Calculated properties

[r2SCAN+rVV10] C8H5NO8U (space group C2/c): average Bader volume per N atom = 14.2 Å³, average Bader volume per H atom = 4.5 Å³, average Bader volume per U atom = 14.7 Å³, average Bader volume per C atom = 8.3 Å³, average Bader volume per O atom = 15.7 Å³